Calculations on ThSiC2 [P21/c] with HSE06 yield a theoretical minimum direct energy gap of 1.88 eV and a bandgap calculated with spin–orbit coupling (SOC) of 1.51 eV.